Calculated properties

[hybrid DFT (HSE06)] La₂ThTiO₇ (space group Cmcm): unit cell volume = 612.0 Å³, number of atoms in the cell = 44, volume per atom = 13.91 Å³
[DFT (r2SCAN)] CaLaAu₂Ge₂ (space group P-6m2): unit-cell volume = 136.3 Å³, number of atoms in the cell = 6, volume per atom = 22.71 Å³